Simulation summary

formula & space group & functional & result \\
\hline
AlInO$_2$ & No. 194 & MS0 & unit-cell volume 93.73 Å³; number of formula units Z 2; volume per atom 11.72 Å³ \\
Be$_3$Co$_4$Ge & No. 229 & r²SCAN & volume of the unit cell (Z = 2) 149.4 Å³ \\
Cd2SeTe & R3m & PBEsol & unit cell volume (hexagonal axes) 374.6 Å³; number of formula units Z 3 \\
Ba2NiSbO6 & Fm-3m & HSE06 & unit cell volume 510.7 Å³; number of formula units Z 4; volume per atom 12.77 Å³ \\
LiBiS2 & R-3m & PBEsol & unit cell volume (hexagonal axes) 249.2 Å³; number of atoms in the cell 12 \\
InScO3 & C2/m & PET-OMAD-S (machine-learned potential) & volume of the unit cell 251.4 Å³; number of formula units Z 4 \\
Ge$_2$RuZr$_2$ & No. 127 & BEEF-vdW & cell volume V 177.6 Å³; number of atoms in the cell 10; volume per atom 17.76 Å³ \\
TlYCdN2 & Pmm2 & AM05 & cell volume 108.1 Å³; number of formula units Z 1; volume per atom 21.61 Å³ \\
fluorite-type PtSn2 & Fm-3m & TM & unit cell volume (Z = 4) 266.6 Å³; volume per atom 22.21 Å³ \\
SiSn & R-3m & MACE-MPA-0 (machine-learned potential) & volume of the unit cell (hexagonal axes, 12 atoms) 324.7 Å³; volume per atom 27.06 Å³ \\
CuAu-type As$_2$GaIn & - & PBEsol & volume of the unit cell 101.6 Å³; number of formula units Z 1; volume per atom 25.39 Å³ \\
Ag$_2$AsBiSc$_4$Se$_4$ & No. 21 & PET-OMat-S (machine-learned potential) & unit-cell volume 711.7 Å³; number of formula units Z 2; volume per atom 29.66 Å³ \\
wurtzite CdTe & No. 186 & r²SCAN & volume of the unit cell 139.9 Å³; number of formula units Z 2 \\
MnO$_6$V$_2$ & No. 12 & PBEsol & volume of the unit cell 231.6 Å³; number of atoms in the cell 18 \\
HfInSc & No. 129 & SG4 & volume of the conventional unit cell 137.6 Å³; number of formula units Z 2 \\
Ir$_3$MgO$_8$ & No. 65 & r²SCAN & volume of the conventional unit cell 253.9 Å³; number of formula units Z 2 \\
CoTi7(CO3)16 & P-1 & r²SCAN & unit cell volume 830.9 Å³; number of atoms in the cell 72 \\
Cu$_2$MoRh & No. 123 & SG4 & volume of the unit cell (Z = 1) 52.26 Å³ \\
BiNb$_6$Te & No. 129 & r²SCAN & volume of the unit cell (16 atoms) 342.1 Å³ \\
Al$_3$GePd$_4$ & No. 146 & MACE-MPA-0 (machine-learned potential) & cell volume (hexagonal axes, Z = 3) 354.7 Å³; volume per atom 14.78 Å³ \\
B$_2$TiW & No. 38 & OFR2 & unit cell volume (Z = 2) 81.59 Å³ \\
AlCaPdSi$_2$ & No. 119 & SevenNet-l3i5 (machine-learned potential) & unit cell volume (10 atoms) 178.3 Å³ \\
GaGeLaY & No. 38 & r²SCAN & unit cell volume (8 atoms) 203.7 Å³ \\
Cr$_4$GaS$_8$ & No. 216 & r²SCAN & cell volume 964.1 Å³; number of atoms in the cell 52 \\
Ge$_2$Mn$_2$Yb & No. 139 & PBEsol & cell volume V 160.9 Å³; number of formula units Z 2 \\
In$_2$SeTe & No. 164 & vdW-DF-cx & unit cell volume 260.3 Å³; number of formula units Z 2 \\
SrHfF6 & R-3m & r2SCAN+D3(BJ)-ATM & volume of the conventional unit cell (hexagonal axes) 334.9 Å³; number of formula units Z 3; volume per atom 13.95 Å³ \\
AlHf$_2$In & No. 123 & vdW-DF2 & cell volume V 85.64 Å³; number of formula units Z 1; volume per atom 21.41 Å³ \\
BiCaNO$_5$ & No. 44 & r2SCAN+rVV10 & unit cell volume (Z = 2) 232.2 Å³ \\
AuPd$_8$Zn$_2$ & No. 12 & r²SCAN & unit cell volume 326.7 Å³; number of atoms in the cell 22 \\
InGa2AlP4 & Amm2 & PET-OMat-S (machine-learned potential) & volume of the conventional unit cell 355.3 Å³; number of atoms in the cell 16 \\
HgP$_3$SbSn$_2$Zn & No. 1 & PBEsol & cell volume V 204.7 Å³; number of atoms in the cell 8 \\